{"formula": "Zr2Ca2S5", "sg": "P-3m1, #164", "case": "wavelength: 633, thickness: 10", "xc": "GGA-PBE", "least plasma energy over polarisations [eV]": 0.51, "reflectance at 633 nm [%]": 10, "plasmonic quality −ε1/ε2 at 633 nm": 0.00, "lightness L*": 51, "redness a*": -12, "yellowness b*": -14}
{"formula": "AlPtGe", "sg": "Pnma, #62", "case": "wavelength: 633, thickness: 10", "xc": "GGA-PBEsol", "least plasma energy over polarisations [eV]": 5.16, "reflectance at 633 nm [%]": 56, "plasmonic quality −ε1/ε2 at 633 nm": 0.44, "lightness L*": 75, "redness a*": 5, "yellowness b*": 4}